{"formula": "SnGeTe₂", "sg": "R3m, rhombohedral", "case": "temperature: 300, bands: hse06, carriers: holes, doping: 19", "xc": "phonons at Γ and the response to a field (r²SCAN+rVV10)", "DC dielectric constant specified in the AMSET settings": 157.7, "ħω_po [meV]": 17}
{"formula": "Cs₂InCl₅", "sg": "P4/mmm, tetragonal", "xc": "HSE06", "computed minimum vertical band gap [eV]": 4.405}
{"formula": "C₉H₅N", "sg": "P1̄, triclinic", "case": "+1.5% biaxial strain in the (010) plane", "xc": "HSE06+D3(BJ)", "remark": "doubtful: the cell may not be fully relaxed", "electron effective mass [m_e]": 2.19}
{"formula": "SrGa₂Te₄", "sg": "I422, tetragonal", "xc": "r²SCAN and r²SCAN+rVV10", "largest linear electro-optic coefficient [pm/V]": 0.50, "maximum electro-optic figure of merit n³r [pm/V]": 13.2, "maximum n³r/ε with ε along the applied field [pm/V]": 1.17}
{"formula": "PdZn₂Al₆", "sg": "Immm, orthorhombic", "xc": "r²SCAN", "single-crystal elastic constant C44 [GPa]": 68.3, "single-crystal elastic constant C55 [GPa]": 34.7, "single-crystal elastic constant C66 [GPa]": 66.8}
{"formula": "LiRu₇N(010) slab", "sg": "Amm2, orthorhombic", "xc": "r²SCAN", "surface energy per unit area [J/m2]": 0.99}
{"formula": "Au₂Al₃Zn", "sg": "Pn3̄m, cubic", "xc": "PBEsol", "incompressibility [GPa]": 110}
{"formula": "scheelite lutetium niobate", "case": "F_{O} center, in the growth that favours it most", "xc": "r²SCAN with HSE06 band edges", "formation energy at the VBM for charge state +1 [eV]": -3.10, "formation energy at the VBM for charge state 0 [eV]": 1.02}
{"formula": "CuAu-I-type platinum manganese(101) slab", "case": "terminated by MnPt over MnPt", "xc": "r²SCAN", "local magnetic moment of the topmost Mn atoms [μ_B]": 4.21}
{"formula": "zircon-type gadolinium vanadate", "xc": "r²SCAN", "E_form [eV per atom]": -3.25}
{"formula": "Y2Ag5F12", "sg": "C2/m", "xc": "r²SCAN shifted to the HSE06 gap", "static refractive index n(0)": 1.86, "electronic contribution to the dielectric constant": 3.47, "optical constant n at 589 nm": 1.98, "birefringence in the long-wavelength limit": 0.439, "double refraction for 589 nm light": 0.623, "photon energy hν at the 1 per micron onset of direct absorption [eV]": 1.97}
{"formula": "Fm-3m HfN(100) on I-43d Bi4Si3O12(100)", "xc": "r²SCAN+rVV10", "shortest nearest-neighbor distance across the interface [Å]": 1.95, "interface dipole potential step ΔV [eV]": -1.59}